Simulation summary

Hf3Ni2Ge3 (Cmcm) by r2SCAN => mean interband ε2 from 800 to 2500 nm 29
WNi2Rh2 (C2/m, no. 12) by r2SCAN => mean interband ε2 from 800 to 2500 nm 61
Sc2InAl (Cmmm) by r2SCAN => mean interband ε2 from 800 to 2500 nm 24
HfTa2Ru (Immm, no. 71) by r2SCAN => mean interband ε2 from 800 to 2500 nm 24
LaGaAl (P-6m2, no. 187) by r2SCAN => mean interband ε2 from 800 to 2500 nm 15
SrAg2BSe4 (I222, no. 23) by r2SCAN => mean interband ε2 from 800 to 2500 nm 8.7
La2Ni3AgSi4 (P-4m2, no. 115) by r2SCAN => mean interband ε2 from 800 to 2500 nm 27
La2IrAgGe4 (Amm2) by r2SCAN => mean interband ε2 from 800 to 2500 nm 36
ScHf2Sb (Cmcm) by r2SCAN => mean interband ε2 from 800 to 2500 nm 28
ZrPd12Bi3 (P4/mmm, no. 123) by r2SCAN => mean interband ε2 from 800 to 2500 nm 37
La3Al2Ge2 (C2/m, no. 12) by r2SCAN => mean interband ε2 from 800 to 2500 nm 24
La2Ni3Ge5 (Ibam, no. 72) by r2SCAN => mean interband ε2 from 800 to 2500 nm 36